First-principles data

Ti4AgS8 (F-43m) by r2SCAN => interband ε_2 at 0.5 eV 7.0, interband ε_2 at 0.75 eV 4.8, interband ε_2 at 1 eV 5.0, interband ε_2 at 1.25 eV 10, interband ε_2 at 1.5 eV 9.8, interband ε_2 at 2 eV 10